Computed values

| Crystal | Space group | Functional | Electric field gradient (EFG) Vzz at zinc nuclei [×10²¹ V/m²] | Zn-site field-gradient asymmetry parameter | abs(CQ) for Zn [MHz] | Highest NQR transition frequency for Zn [MHz] |
|---|---|---|---|---|---|---|
| NiAu₆Zn | P4/mmm | r²SCAN | -0.24 | 0.00 | 0.693 | 0.208 |